r2SCAN run on Zr3SiC2 [No. 194] finished: spread of the superconducting gap over the Fermi surface in r2SCAN, with any correction for spin-orbit coupling = 103 %, London penetration depth without defects = 54 nm, coherence length without defects in r2SCAN, with any correction for spin-orbit coupling = 308 nm, product of λ and the phonons' mean square energy in r2SCAN, with any correction for spin-orbit coupling = 488 meV², logarithmic mean energy of the phonons that couple in r2SCAN, with any correction for spin-orbit coupling = 15.1 meV